{"compound": "AuPd6Mn", "space_group": "P4/mmm", "method": "r2SCAN", "magnetic moment [μB per formula unit]": 0.00}
{"compound": "Tb2SrO4", "space_group": "Pnma", "method": "r2SCAN", "remark": "4f moments left out", "net magnetic moment [μB per formula unit]": 0.00}
{"compound": "Co4MoAl", "space_group": "F-43m", "method": "PBEsol", "remark": "doubtful; another spin order may be lower", "net magnetic moment [μB per formula unit]": 0.80}
{"compound": "K2Pb(OH)6 (potassium hexahydroxoplumbate(IV))", "space_group": "R-3", "method": "r²SCAN+rVV10", "magnetic moment [μB/formula unit]": 0.00}
{"compound": "Ba2HgTe3", "space_group": "Cmcm", "method": "r²SCAN+rVV10", "magnetic moment per formula unit [μB]": 0.00}
{"compound": "CaMgSb", "space_group": "P4/nmm", "method": "PBEsol", "magnetic moment [μB per formula unit]": 0.00}
{"compound": "NpLi2K2O4", "space_group": "C2/m", "method": "r2SCAN", "total magnetic moment per formula unit [μB]": 0.00}
{"compound": "CuLuO3", "space_group": "Pnma", "method": "r2SCAN", "net moment [μB/formula unit]": 0.00}
{"compound": "SnCd3Cu9Sb3S13", "space_group": "R3", "method": "HSE06", "magnetic moment [μB/formula unit]": 0.00}
{"compound": "Na3Mn(CO3)(PO4) (sodium manganese carbonophosphate)", "space_group": "P2_1/m", "method": "r²SCAN+U", "magnetic moment [μB/formula unit]": 0.00}
{"compound": "SrBa3As2N", "space_group": "Immm", "method": "r²SCAN+rVV10", "net moment per formula unit [μB]": 0.00}
{"compound": "Ir6FeCr", "space_group": "P-6m2", "method": "r2SCAN", "total spin moment per formula unit [μB]": 0.94}
{"compound": "GeRuO4", "space_group": "Cmmm", "method": "r2SCAN", "magnetic moment [μB/formula unit]": 0.00}
{"compound": "Sb4Te3Se3", "space_group": "Cm", "method": "optB86b-vdW", "magnetic moment [μB per formula unit]": 0.00}
{"compound": "MgAu2In2", "space_group": "Pmmn", "method": "r2SCAN", "net moment per formula unit [μB]": 0.00}
{"compound": "ilmenite nickel titanate", "method": "PBE+U", "remark": "in its own antiferromagnetic order", "total spin moment [μB/formula unit]": 0.00}